First-principles data

## SrNbO2N (strontium niobium oxynitride) [Ima2, No. 46], negative charge carriers (e⁻)
r2SCAN + SOC results
remark: The undoped crystal's own electrons and holes change the coefficient by 10 μV/K or more up to 10¹⁸ per cm³ at 900 K, and the second set's often at heavier doping and lower temperature too. Those values hang on the gap, and on giving electrons and holes the same relaxation time. r2SCAN usually makes a gap too narrow. HSE06 gives these bands a gap of 1.37 eV
thermoelectric power (TEP) at 900 K with doping of 1e+18 per cubic centimetre: -374 μV/K
thermoelectric power (TEP) at 900 K with doping of 1e+19 per cubic centimetre: -418 μV/K
thermoelectric power (TEP) at 900 K with doping of 1e+20 per cubic centimetre: -233 μV/K
thermoelectric power (TEP) at 900 K with doping of 1e+21 per cubic centimetre: -100 μV/K

## C4H5LiO6 (lithium bitartrate) [P21, No. 4], p-type transport
HSE06 + SOC results
remark: The holes are so heavy that they may hop rather than move in bands, which the calculation assumes
thermoelectric power (TEP) at 900 K with doping of 1e+18 per cubic centimetre: 834 μV/K
thermoelectric power (TEP) at 900 K with doping of 1e+19 per cubic centimetre: 636 μV/K
thermoelectric power (TEP) at 900 K with doping of 1e+20 per cubic centimetre: 437 μV/K
thermoelectric power (TEP) at 900 K with doping of 1e+21 per cubic centimetre: 234 μV/K